At the r2SCAN level, LuCuHfS4 (P4_122) shows a net magnetization of 0.00 μB/atom.
According to PBEsol+SOC, Fe6Al2O (Fm-3m) has a net magnetization of 0.86 μB/atom.
According to r2SCAN, Ti2Co5BeB2 (P4/mbm) has a net magnetization of 0.00 μB/atom.
At the r2SCAN+U level, Ba2PuO5(OH) (P1) shows a net magnetization of 0.00 μB/atom.
According to r2SCAN, V7W2Mo2 (C2/m) has a net magnetization of 0.14 μB/atom.
At the r2SCAN level, Ba3SrNi2P2O12 (P-4m2) shows a net magnetization of 0.30 μB/atom.
According to r2SCAN+U+rVV10, Ce2NiF10·8H2O (P2_1/c) has a net magnetization of 0.05 μB/atom.
At the r2SCAN level, ScCoNiSi3 (I4/mmm) shows a net magnetization of 0.00 μB/atom.
At the PBEsol level, USiS (P4/nmm) (+1.6% biaxial strain in the (001) plane) shows a net magnetization of 0.58 μB/atom.
According to LAK, Sr2YFeO6 (Fm-3m) (remark: not the ground state) has a net magnetization of 0.30 μB/atom.
According to r2SCAN+U, Ce4UO10 (I4/m) has a net magnetization of 0.13 μB/atom.
According to r2SCAN, MgCd3Se4 (I-42m) has a net magnetization of 0.00 μB/atom.
At the r2SCAN+rVV10 level, aluminum monotelluride (P2/m) shows a net magnetization of 0.00 μB/atom.
According to r2SCAN, manganese aluminum (P4_2/mmc) has a net magnetization of 1.48 μB/atom.
At the HSE06 level, Pb3Bi(PO4)3 (Cc) shows a net magnetization of 0.00 μB/atom.
At the AM05 level, Sc4TiVPt6 (C2/m) shows a net magnetization of 0.25 μB/atom.
At the r2SCAN+U level, BaLa2VO5 (Immm) shows a net magnetization of 0.00 μB/atom.
At the r2SCAN+rVV10 level, Ba2CdTe3 (Pnma) shows a net magnetization of 0.00 μB/atom.
At the rev-vdW-DF2 level, Cs4O (I4_1/amd) shows a net magnetization of 0.00 μB/atom.
According to r2SCAN+U, Li2Fe(HPO4)(PO4) (P2_1) has a net magnetization of 0.00 μB/atom.
At the r2SCAN+rVV10 level, Ag6MgS4 (P4_2/nmc) shows a net magnetization of 0.00 μB/atom.
At the r2SCAN+rVV10 level, Rb2GdYSe4 (P-3m1) shows a net magnetization of 0.00 μB/atom.
At the r2SCAN level, Cu3ScO6 (C2/m) shows a net magnetization of 0.00 μB/atom.
According to r2SCAN, NaCoGe2O6 (C2/m) has a net magnetization of 0.00 μB/atom.
According to PBEsol, Ni (Fm-3m) has a net magnetization of 0.65 μB/atom. When it is measured, the saturation moment per atom is 0.6 μB (bulk value).
According to r2SCAN, Mg2CoZn (Imm2) has a net magnetization of 0.00 μB/atom.
According to r2SCAN+rVV10, AgUSe3 (R-3) has a net magnetization of 0.00 μB/atom.
At the TASK level, Nb5Fe (P4/mmm) (+0.8% biaxial strain in the (001) plane) shows a net magnetization of 0.10 μB/atom.
According to r2SCAN+rVV10, Pb3O2 (P4/nmm) has a net magnetization of 0.00 μB/atom.
At the r2SCAN level, CoZn2In (Pnma) shows a net magnetization of 0.00 μB/atom.
At the r2SCAN level, potassium oxide (C2/m) shows a net magnetization of 0.00 μB/atom.
At the r2SCAN level, MnFe5B3 (Cmcm) (remark: the magnetic order is undecided) shows a net magnetization of 1.58 μB/atom.